Within DFT-r2SCAN, tetragonal Rh3As2 in P-4m2, No. 115 (remark: metallic, and in good metals electrons carry most of the heat) is found to have a Pugh's ratio B/G of 3.16, a longitudinal acoustic velocity of 5.27 km s⁻¹, a v_t of 2.48 km s⁻¹, an average speed of sound of 2.79 km s⁻¹, a Debye characteristic temperature of 334 K and an amorphous limit of the lattice thermal conductivity of 0.92 W/m-K.
Within DFT-r2SCAN, γ-CaP2O6 is found to have a Pugh's ratio B/G of 1.93, a longitudinal acoustic velocity of 6.31 km s⁻¹, a v_t of 3.49 km s⁻¹, an average speed of sound of 3.89 km s⁻¹, a Debye characteristic temperature of 491 K and an amorphous limit of the lattice thermal conductivity of 1.3 W/m-K.
Within DFT-r2SCAN, tetragonal Ca5Mg4Al in P4/mmm, No. 123 (remark: metallic, and in good metals electrons carry most of the heat) is found to have a Pugh's ratio B/G of 1.65, a longitudinal acoustic velocity of 5.38 km s⁻¹, a v_t of 3.11 km s⁻¹, an average speed of sound of 3.46 km s⁻¹, a Debye characteristic temperature of 331 K and an amorphous limit of the lattice thermal conductivity of 0.67 W/m-K.
FeRuSb4 in P2/m was studied in DFT-r2SCAN (remark: metallic, and in good metals electrons carry most of the heat), where its Pugh's ratio B/G equals 1.21, its longitudinal acoustic velocity equals 4.79 km s⁻¹, its v_t equals 3.01 km s⁻¹, its average speed of sound equals 3.31 km s⁻¹, its Debye characteristic temperature equals 357 K and its amorphous limit of the lattice thermal conductivity equals 0.79 W/m-K.
rhombohedral HfNb2Fe9 in R-3m, No. 166 was studied in DFT-r2SCAN (remark: metallic, and in good metals electrons carry most of the heat), where its Pugh's ratio B/G equals 1.78, its longitudinal acoustic velocity equals 5.77 km s⁻¹, its v_t equals 3.27 km s⁻¹, its average speed of sound equals 3.63 km s⁻¹, its Debye characteristic temperature equals 454 K and its amorphous limit of the lattice thermal conductivity equals 1.2 W/m-K.
monoclinic Y2CO in C2/c, No. 15 was studied in DFT-r2SCAN, where its Pugh's ratio B/G equals 1.33, its longitudinal acoustic velocity equals 7.06 km s⁻¹, its v_t equals 4.33 km s⁻¹, its average speed of sound equals 4.78 km s⁻¹, its Debye characteristic temperature equals 573 K and its amorphous limit of the lattice thermal conductivity equals 1.4 W/m-K.
SrBi4Ti4O15 in Cmc21 was studied in DFT-r2SCAN, where its Pugh's ratio B/G equals 1.56, its longitudinal acoustic velocity equals 4.70 km s⁻¹, its v_t equals 2.76 km s⁻¹, its average speed of sound equals 3.06 km s⁻¹, its Debye characteristic temperature equals 390 K and its amorphous limit of the lattice thermal conductivity equals 1.0 W/m-K.
tetragonal Ba2MgZn4Al3 in P-4m2, No. 115 was studied in DFT-r2SCAN (remark: metallic, and in good metals electrons carry most of the heat), where its Pugh's ratio B/G equals 1.67, its longitudinal acoustic velocity equals 4.34 km s⁻¹, its v_t equals 2.50 km s⁻¹, its average speed of sound equals 2.78 km s⁻¹, its Debye characteristic temperature equals 290 K and its amorphous limit of the lattice thermal conductivity equals 0.64 W/m-K.
monoclinic C14H12ClCoN11 in P21, No. 4 was studied in r²SCAN+rVV10, where its Pugh's ratio B/G equals 2.12, its longitudinal acoustic velocity equals 3.84 km s⁻¹, its v_t equals 2.06 km s⁻¹, its average speed of sound equals 2.30 km s⁻¹, its Debye characteristic temperature equals 315 K and its amorphous limit of the lattice thermal conductivity equals 0.93 W/m-K.
Within r²SCAN+rVV10, orthorhombic BaMnSn2Se4 in Cmcm, No. 63 is found to have a Pugh's ratio B/G of 3.12, a longitudinal acoustic velocity of 3.52 km s⁻¹, a v_t of 1.67 km s⁻¹, an average speed of sound of 1.88 km s⁻¹, a Debye characteristic temperature of 183 K and an amorphous limit of the lattice thermal conductivity of 0.41 W/m-K.
Within r²SCAN+rVV10, tetragonal Ba2Rh2GeSi in P4mm, No. 99 (remark: metallic, and in good metals electrons carry most of the heat) is found to have a Pugh's ratio B/G of 1.60, a longitudinal acoustic velocity of 3.29 km s⁻¹, a v_t of 1.92 km s⁻¹, an average speed of sound of 2.13 km s⁻¹, a Debye characteristic temperature of 209 K and an amorphous limit of the lattice thermal conductivity of 0.43 W/m-K.
Within DFT-r2SCAN, tetragonal ScTi4Pt5 in P4/mmm, No. 123 (remark: metallic, and in good metals electrons carry most of the heat) is found to have a Pugh's ratio B/G of 2.19, a longitudinal acoustic velocity of 4.97 km s⁻¹, a v_t of 2.65 km s⁻¹, an average speed of sound of 2.96 km s⁻¹, a Debye characteristic temperature of 351 K and an amorphous limit of the lattice thermal conductivity of 0.91 W/m-K.
AgCu5F12 in P-1 was studied in DFT-r2SCAN, where its Pugh's ratio B/G equals 2.98, its longitudinal acoustic velocity equals 4.67 km s⁻¹, its v_t equals 2.25 km s⁻¹, its average speed of sound equals 2.53 km s⁻¹, its Debye characteristic temperature equals 328 K and its amorphous limit of the lattice thermal conductivity equals 0.97 W/m-K.
Within r²SCAN+rVV10, monoclinic K2Cd(SeCN)4·2H2O in C2/c, No. 15 is found to have a Pugh's ratio B/G of 2.35, a longitudinal acoustic velocity of 2.83 km s⁻¹, a v_t of 1.47 km s⁻¹, an average speed of sound of 1.65 km s⁻¹, a Debye characteristic temperature of 187 K and an amorphous limit of the lattice thermal conductivity of 0.47 W/m-K.
Ti2Pd6Pt in C2/m was studied in DFT-r2SCAN (remark: metallic, and in good metals electrons carry most of the heat), where its Pugh's ratio B/G equals 2.87, its longitudinal acoustic velocity equals 5.03 km s⁻¹, its v_t equals 2.45 km s⁻¹, its average speed of sound equals 2.76 km s⁻¹, its Debye characteristic temperature equals 334 K and its amorphous limit of the lattice thermal conductivity equals 0.91 W/m-K.
triclinic C8H6O2N2S4 in P-1, No. 2 was studied in r²SCAN+rVV10, where its Pugh's ratio B/G equals 2.35, its longitudinal acoustic velocity equals 3.52 km s⁻¹, its v_t equals 1.83 km s⁻¹, its average speed of sound equals 2.05 km s⁻¹, its Debye characteristic temperature equals 267 K and its amorphous limit of the lattice thermal conductivity equals 0.76 W/m-K.